DFT results

CaMgSiO₄ olivine / BLYP / cell volume (Z = 4): 357.8 Å³ / volume per atom: 12.78 Å³